According to PBEsol+DMFT, TiPt3In2 (P4/mmm) has a Sommerfeld coefficient γ of 5.100 mJ/(mol K²). At the PBEsol+DMFT level, Zn2CuRu (Fm-3m, cubic) shows a Sommerfeld coefficient γ of 2.668 mJ/(mol K²). At the DFT-r2SCAN level, VCrPd4 (P4/mmm) shows a hull distance of 33 meV per atom, an E_coh of 4.30 eV atom⁻¹, an electronic DOS g(EF) of 1.02 per eV per atom, a bare Sommerfeld coefficient of 14.46 mJ/(mol K²) and a mass density of 10.17 g/cm3. At the DFT-r2SCAN level, Ga4Pd5La2 (Fmmm, orthorhombic) shows a hull distance of 51 meV per atom, an E_coh of 4.42 eV atom⁻¹, an electronic DOS g(EF) of 0.59 per eV per atom, a bare Sommerfeld coefficient of 15.2 mJ/(mol K²) and a mass density of 8.47 g/cm3. According to PBEsol+DMFT, Sc4CoCu2Ga (R-3m) (+2.4% biaxial strain in the (10-10) plane) has a Sommerfeld coefficient γ of 11.912 mJ/(mol K²). According to r2SCAN, harmonic, at constant volume, SnIn2O5 (I4_1/amd, tetragonal) has a r²SCAN-calculated harmonic lattice heat capacity Cv at 298 K of 156.8 J/(mol K). According to DFT-r2SCAN, Rh2PdCdO6 (Cmmm, orthorhombic) has a hull distance of 0.0 meV per atom, an E_coh of 4.26 eV atom⁻¹, an electronic DOS g(EF) of 0.44 per eV per atom, a bare Sommerfeld coefficient of 10.5 mJ/(mol K²) and a mass density of 7.59 g/cm3. At the DFT-r2SCAN level, Sn3PtY (Cmmm, orthorhombic) shows a hull distance of 123 meV per atom, an E_coh of 4.50 eV atom⁻¹, an electronic DOS g(EF) of 0.26 per eV per atom, a bare Sommerfeld coefficient of 3.10 mJ/(mol K²), a mass density of 8.56 g/cm3 and a SOC-corrected formation energy of -0.574 eV atom⁻¹. According to r2SCAN+U, NiRb2F6 (Fm-3m, cubic) has a vibrational entropy S_vib at T = 50 K of 37.8 J/(mol K), a vibrational entropy S_vib at T = 100 K of 96.3 J/(mol K), a vibrational entropy S_vib at T = 200 K of 189.0 J/(mol K), a vibrational entropy S_vib at T = 298 K of 258.3 J/(mol K), a vibrational entropy S_vib at T = 600 K of 399.6 J/(mol K) and a vibrational entropy S_vib at T = 1000 K of 510.3 J/(mol K). According to DFT-r2SCAN, Al4Fe5Cr (P4/mmm, tetragonal) has a hull distance of 144 meV per atom, an E_coh of 4.20 eV atom⁻¹, an electronic DOS g(EF) of 0.48 per eV per atom, a bare Sommerfeld coefficient of 11.4 mJ/(mol K²) and a mass density of 5.95 g/cm3. According to DFT-r2SCAN, Ga6V10N (P-31m, trigonal) has a hull distance of 0.0 meV per atom, an E_coh of 4.47 eV atom⁻¹, an electronic DOS g(EF) of 0.43 per eV per atom, a bare Sommerfeld coefficient of 17.2 mJ/(mol K²) and a mass density of 6.97 g/cm3. At the PBEsol+DMFT level, Co2Ta (Fd-3m, cubic) (+1.5% biaxial strain in the (001) plane, other dimensions held) shows a Sommerfeld coefficient γ of 18.705 mJ/(mol K²). At the DFT-r2SCAN level, Ga2Zn2Ir3 (R-3m, rhombohedral) shows a hull distance of 109 meV per atom, an E_coh of 4.59 eV atom⁻¹, an electronic DOS g(EF) of 0.42 per eV per atom, a bare Sommerfeld coefficient of 6.86 mJ/(mol K²), a mass density of 13.42 g/cm3 and a SOC-corrected formation energy of -0.288 eV atom⁻¹. At the DFT-r2SCAN level, Mg4PdSn (C2/c) shows a hull distance of 69 meV per atom, an E_coh of 2.69 eV atom⁻¹, an electronic DOS g(EF) of 0.33 per eV per atom, a bare Sommerfeld coefficient of 4.74 mJ/(mol K²), a mass density of 4.10 g/cm3 and a SOC-corrected formation energy of -0.325 eV atom⁻¹. According to DFT-r2SCAN, Na4IrO4 (I4/m) has a vibrational entropy S_vib at T = 50 K of 14.4 J/(mol K), a vibrational entropy S_vib at T = 100 K of 54.9 J/(mol K), a vibrational entropy S_vib at T = 200 K of 141.3 J/(mol K), a vibrational entropy S_vib at T = 298 K of 209.7 J/(mol K), a vibrational entropy S_vib at T = 600 K of 351.0 J/(mol K) and a vibrational entropy S_vib at T = 1000 K of 461.7 J/(mol K). At the DFT-r2SCAN level, Ca6InGa2 (Immm) shows a hull distance of 34 meV per atom, an E_coh of 2.69 eV atom⁻¹, an electronic DOS g(EF) of 0.73 per eV per atom, a bare Sommerfeld coefficient of 15.48 mJ/(mol K²) and a mass density of 2.90 g/cm3.